First-principles data

## Co3Pt2Cu2 [C2/m, no. 12]
MACE-MPA-0 (machine-learned potential) results
remark: without LO-TO splitting
top optical phonon: 220 cm⁻¹

## DyZn2 [Imma, no. 74]
r²SCAN results
remark: without LO-TO splitting
top optical phonon: 204 cm⁻¹

## TiTaGaC [P-3m1], +3% biaxial strain in the (0001) plane, other dimensions held
PBEsol results
remark: without LO-TO splitting
top optical phonon: 658 cm⁻¹

## Sr2MgCd3 [Cm, no. 8]
PBEsol results
remark: without LO-TO splitting
top optical phonon: 208 cm⁻¹